Calculated properties

Cr2GeC MAX phase (space group P6_3/mmc)
functional: r2SCAN, at 300 K with vibrations
unit cell volume (8 atoms): 96.48 Å³